In7AlAs8 (No. 216), antisite Al on the In sublattice, 4a site (0, 0, 0), most favorable growth conditions for the defect by r²SCAN+rVV10 with HSE06 band edges -> formation energy with Fermi level at valence band top (charge 0) -0.04 eV
barium hexafluorozirconate (BaZrF6) (No. 67), substitutional K impurity at the Ba site, at the chemical potential limit most favorable to the defect by r²SCAN with HSE06 band edges (remark: further charges may be stable) -> formation energy with Fermi level at valence band top (charge +1) 1.37 eV, formation energy with Fermi level at valence band top (charge 0) 0.67 eV, formation energy with Fermi level at valence band top (charge -1) 3.19 eV
SrZnAsF (P4/nmm), Li on Sr's site, in the growth that favours it most by r²SCAN with HSE06 band edges -> formation energy with Fermi level at valence band top (charge 0) 1.11 eV, formation energy with Fermi level at valence band top (charge -1) 1.15 eV
lanthanum dititanate (La2Ti2O7) (No. 4), La self-interstitial, at the chemical potential limit most favorable to the defect by r²SCAN with HSE06 band edges (remark: further charges may be stable) -> formation energy with Fermi level at valence band top (charge +3) -7.92 eV, formation energy with Fermi level at valence band top (charge +2) -4.12 eV
Sr2O(CN2) (R-3m), Cl on O's site, in the growth that favours it most by r²SCAN with HSE06 band edges (remark: further charges may be stable) -> formation energy with Fermi level at valence band top (charge +1) -2.41 eV
CaAs2O6 (No. 162), substitutional Cl impurity at the O site, at the chemical potential limit most favorable to the defect by r²SCAN with HSE06 band edges -> formation energy with Fermi level at valence band top (charge 0) 3.78 eV, formation energy with Fermi level at valence band top (charge -1) 8.42 eV
BaW2TeO9 (No. 4), substitutional N impurity at the O site, 2a site (0.21, 0.68, 0.06), most favorable growth conditions for the defect by r²SCAN with HSE06 band edges -> formation energy with Fermi level at valence band top (charge +3) -1.32 eV, formation energy with Fermi level at valence band top (charge +2) 1.31 eV, formation energy with Fermi level at valence band top (charge 0) 3.96 eV, formation energy with Fermi level at valence band top (charge -1) 5.73 eV
Ag2GaAlTe4 (No. 82), substitutional N impurity at the Te site, at the chemical potential limit most favorable to the defect by r²SCAN+rVV10 with HSE06 band edges -> formation energy with Fermi level at valence band top (charge 0) 3.87 eV, formation energy with Fermi level at valence band top (charge -1) 3.92 eV
AgZnGaTe3 (No. 8), substitutional Sr impurity at the Ag site, at the chemical potential limit most favorable to the defect by r²SCAN+rVV10 with HSE06 band edges -> formation energy with Fermi level at valence band top (charge +1) 1.48 eV, formation energy with Fermi level at valence band top (charge 0) 2.44 eV, formation energy with Fermi level at valence band top (charge -1) 3.77 eV
La3AgSiS7 (No. 173), substitutional P impurity at the Si site, at the chemical potential limit most favorable to the defect by r²SCAN with HSE06 band edges (remark: further charges may be stable) -> formation energy with Fermi level at valence band top (charge +1) -1.46 eV, formation energy with Fermi level at valence band top (charge -1) 3.00 eV, formation energy with Fermi level at valence band top (charge -2) 5.89 eV, formation energy with Fermi level at valence band top (charge -3) 8.22 eV
Te2Se (No. 186), Te vacancy, 2a site (0, 0, 0), most favorable growth conditions for the defect by r²SCAN+rVV10 with HSE06 band edges (remark: From another starting structure this defect rearranged the whole cell, so a lower form exists, its energies are upper limits, and its levels may be wrong) -> formation energy with Fermi level at valence band top (charge -2) 2.01 eV
Ba3P2Se8 (P21/c), Se vacancy, site 4e at 0.07 0.72 0.9, in the growth that favours it most by r²SCAN+rVV10 with HSE06 band edges -> formation energy with Fermi level at valence band top (charge +2) 0.24 eV